Computed values

Q: What does r2SCAN give for MgHfN₂ (Pnma, orthorhombic)?
A: The C44 is 143 GPa, the C55 is 39.5 GPa and the C66 is 135 GPa.

Q: What does r2SCAN give for sodium lutetium sulfide (R3̄m, rhombohedral)?
A: The C11 is 123 GPa, the C12 is 29.0 GPa, the C13 is 25.0 GPa, the C33 is 78.9 GPa, the C44 is 30.1 GPa and the C14 is 5.6 GPa.

Task: estimate the r2SCAN+rVV10 result for C₆H₃N₂SBr (P1̄, triclinic).
Answer: C24 1.7 GPa, C25 0.3 GPa, C26 4.5 GPa, C34 -0.3 GPa, C35 -5.2 GPa and C36 3.2 GPa

Task: estimate the r2SCAN result for α′H-calcium orthosilicate.
Answer: C11 153 GPa, C12 78.2 GPa, C13 74.7 GPa, C22 203 GPa, C23 80.1 GPa and C33 172 GPa

Q: What does r2SCAN+rVV10 give for trifluorophenylboronic acid (P1̄, triclinic)?
A: The C44 is 8.1 GPa, the C55 is 13.0 GPa, the C66 is 9.1 GPa, the C14 is -1.8 GPa, the C15 is 3.1 GPa and the C16 is -2.3 GPa.

Q: What does r2SCAN+rVV10 give for Ti₂Se₉ (P1̄, triclinic)?
A: The C11 is 41.3 GPa, the C12 is 11.8 GPa, the C13 is 14.8 GPa, the C22 is 32.3 GPa, the C23 is 18.0 GPa and the C33 is 37.9 GPa.

Task: estimate the r2SCAN+rVV10 result for Sr₂SnGeSe₅ (Cmc2₁, orthorhombic).
Answer: C11 85.5 GPa, C12 32.0 GPa, C13 36.3 GPa, C22 52.9 GPa, C23 25.7 GPa and C33 51.6 GPa

Q: What does r2SCAN give for BaRh4S8 (C2/m)?
A: The C44 is 50.3 GPa, the C55 is 68.5 GPa, the C66 is 58.3 GPa, the C15 is 6.0 GPa, the C25 is 8.8 GPa and the C35 is -4.3 GPa.

Q: What does r2SCAN give for Sr₂CuO₂(CO₃) (I4/m, tetragonal)?
A: The C11 is 193 GPa, the C12 is 73.8 GPa, the C13 is 49.7 GPa, the C33 is 146 GPa, the C44 is 27.6 GPa and the C66 is 56.8 GPa.

Q: What does r2SCAN give for Sr₂HoNbO₆ (P2₁/c, monoclinic)?
A: The C46 is 6.1 GPa.

Q: What does r2SCAN give for Ti3Mo3Ge2Si (P-62m)?
A: The C11 is 303 GPa, the C12 is 154 GPa, the C13 is 121 GPa, the C33 is 273 GPa and the C44 is 85.8 GPa.

Q: What does r2SCAN+U give for Zn2FeWO6 (P1)?
A: The C44 is 55.2 GPa, the C55 is 51.9 GPa, the C66 is 63.5 GPa, the C14 is 0.2 GPa, the C15 is -17.5 GPa and the C16 is -7.5 GPa.

Task: estimate the r2SCAN+rVV10 result for KTbGeS₄ (P2₁, monoclinic).
Answer: C46 0.4 GPa

Q: What does r2SCAN give for TmPt₂Si₂ (I4/mmm, tetragonal) (remark: elastically unstable)?
A: The C11 is 214 GPa, the C12 is 89.1 GPa, the C13 is 157 GPa, the C33 is 272 GPa, the C44 is 67.9 GPa and the C66 is -22.2 GPa.

Task: estimate the r2SCAN result for Ti₄V₄Mo₃ (C2/m, monoclinic).
Answer: C44 76.9 GPa, C55 53.5 GPa, C66 46.1 GPa, C15 1.8 GPa, C25 -5.0 GPa and C35 0.4 GPa

Task: estimate the r2SCAN result for EuAg (Pnma, orthorhombic).
Answer: C44 19.6 GPa, C55 13.9 GPa and C66 22.3 GPa